Calculated properties

Formula & Space group & Case & Functional & Result \\
\hline
Al$_6$As$_5$N & P31m, No. 157 & - & r2SCAN+rVV10 & energy of mixing from AlN and AlAs in the P63mc structure 107.4 meV/atom \\
MgBa$_2$B$_6$O$_{12}$ & R-3, No. 148 & Mg-on-Ba antisite defect & r2SCAN with HSE06 band edges & transition level above valence band (+1/0) 1.53 eV; transition level below conduction band (+1/0) 5.66 eV; transition level above valence band (0/-1) 6.39 eV; transition level below conduction band (0/-1) 0.81 eV; transition level above valence band (-1/-2) 6.85 eV; transition level below conduction band (-1/-2) 0.34 eV \\
Zn$_3$Au$_4$ & Im-3m, No. 229 & - & r²SCAN & mean Bader charge (Au) -0.48 e; mean Bader charge (Zn) 0.64 e \\
SrGe$_2$O$_5$ & C2/c, No. 15 & hole carriers & HSE06 with spin–orbit coupling & Seebeck coefficient at 900 K (doping 1e+18 per cm³) 809 μV/K; Seebeck coefficient at 900 K (doping 1e+19 per cm³) 611 μV/K; Seebeck coefficient at 900 K (doping 1e+20 per cm³) 412 μV/K; Seebeck coefficient at 900 K (doping 1e+21 per cm³) 213 μV/K \\